First-principles data

HSE06 hybrid DFT gives the (110) surface of Sc2VO4(AsO4) in I-4m2, tetragonal (terminated by 2 O, with ScV beneath, from the bulk band edges) a surface electron affinity (EA) of 4.37 eV. HSE06 hybrid DFT predicts that the (10-10) surface of MgZn4Se5 in P3m1 (ending in Mg2Zn3Se5 over Zn5Se5, from the bulk band edges) has a surface electron affinity (EA) of 3.68 eV. r2SCAN+rVV10 gives the (001) surface of Cu2InAlTe4 in I-4 (ending in half a plane of CuIn over 2 Te, from the bulk band edges) a surface electron affinity (EA) of 3.58 eV. HSE06 hybrid DFT predicts that the (011) surface of CoGe in Pnma (ending in Ge over Co, from the bulk band edges) has a surface electron affinity (EA) of 3.38 eV. r2SCAN+U gives the (10-10) surface of LaCoSeO6 in P312, trigonal (LaO2-terminated, with Se beneath, from the bulk band edges) a surface electron affinity (EA) of 1.52 eV. r2SCAN+rVV10 gives the (10-10) surface of Mg5Te4Se in P3m1 (ending in Mg5Te5 over Mg5Te3Se2, from the bulk band edges) a surface electron affinity (EA) of 3.76 eV. HISS gives the (010) surface of YTaN2O in Pmc2_1, orthorhombic (10.9 Å thick layer) a surface electron affinity (EA) of 2.48 eV. DFT (PBEsol) predicts that the (100) surface of AgAlO2 in Pna21 (5.3 Å film) has a surface electron affinity (EA) of 4.12 eV. r2SCAN+U+rVV10 predicts that the (010) surface of tantalum vanadium fluoride (Ta2VF12) in P-1, triclinic (terminated by half a plane of F, with Ta, half a plane of F and V beneath, from the bulk band edges) has a surface electron affinity (EA) of 4.09 eV. HSE06 hybrid DFT predicts that the (10-10) surface of copper gold gallium oxide (CuAuGa2O4) in P-6m2, hexagonal (CuO2-terminated, with 2 Ga beneath, from the bulk band edges) has a surface electron affinity (EA) of 4.04 eV. HSE06 hybrid DFT gives the (10-10) surface of NaCaAlF6 in P321 (ending in F over F, F and Ca, from the bulk band edges) a surface electron affinity (EA) of 1.43 eV. r2SCAN+rVV10 gives the (20-1) surface of Tl2Hg3S4 in C2/c (ending in Tl over S, Hg, Tl, HgS2 and S, from the bulk band edges) a surface electron affinity (EA) of 3.95 eV. HSE06 hybrid DFT gives the (110) surface of MgHg3S4 in P-43m (ending in Hg2S2 over MgHgS2, from the bulk band edges) a surface electron affinity (EA) of 5.23 eV. DFT-LDA predicts that the (100) surface of GaAlAsSb in Pmm2 (18.8 Å film) has a surface electron affinity (EA) of 4.39 eV. HSE06 hybrid DFT predicts that the (100) surface of K2Na3SiP3 in Pnma, orthorhombic (K-terminated, with Na beneath, from the bulk band edges) has a surface electron affinity (EA) of 1.27 eV. HISS+SOC gives the (010) surface of lead tin sulfide (PbSnS2) in C2/m, monoclinic (16.4 Å thick layer) (remark: doubtful: the cells may differ in a second way, such as a distortion that only some of them made, so their differences needn't come from the stated change) a surface electron affinity (EA) of 3.76 eV.